Calculated properties

r2SCAN meta-GGA gives Cu₄O (space group P2/m) a magnetic moment of 0.00 μB/formula unit.
r2SCAN meta-GGA predicts that SnGaTi (space group P1) has a net magnetic moment of 0.00 μB/formula unit.
r2SCAN meta-GGA gives CoMn₃Ti₂ (space group R3̄m) a net moment of 7.3 μB/formula unit.
r²SCAN+rVV10 predicts that AgLuS₂ (space group I4₁md) has a magnetic moment of 0.00 μB/formula unit.
DFT (PBEsol) gives Sr3CuZr4(AsO4)8 (space group P1) (remark: the magnetic order is undecided) a net moment per formula unit of 1.00 μB.
r2SCAN meta-GGA gives Hg9O (space group R-3m) a magnetic moment of 0.00 μB/formula unit.
r2SCAN meta-GGA predicts that Pt₆La₂Si (space group P3̄m1) has a total magnetic moment per formula unit of 0.00 Bohr magnetons.
r²SCAN+rVV10 predicts that CuSbTe2 (space group Cmc21) has a total magnetic moment of 0.00 μB per formula unit.
r2SCAN meta-GGA gives La₃O (space group P6₃/mcm) a total magnetic moment of 0.21 μB/formula unit.
r2SCAN meta-GGA predicts that Pt₂NdSiGe (space group I4mm) (remark: doubtful: the cell isn't fully relaxed; another spin order may be lower) has a total magnetic moment per formula unit of 3.50 μB.
r2SCAN meta-GGA predicts that Sn₃Ru₅Mg₂ (space group R3̄m) has a magnetic moment of 0.00 μB per formula unit.
revPBE gives PbFeO₄B (space group Pnma) (remark: in its own antiferromagnetic order) a net magnetic moment of 0.00 μB/formula unit.
r2SCAN meta-GGA predicts that Cr₅F₁₂ (space group P1̄) has a total spin moment of 0.00 μB per formula unit.
r2SCAN meta-GGA predicts that PaAu₃Mg₂O₆ (space group P6₃22) has a total magnetic moment per formula unit of 0.00 Bohr magnetons.
r2SCAN meta-GGA predicts that IrNi₅ (space group C2/m) has a total moment μ_tot of 4.84 μB per formula unit.
r2SCAN meta-GGA gives Al₂Os₃Ce (space group P3̄m1) a net moment of 0.00 μB/formula unit.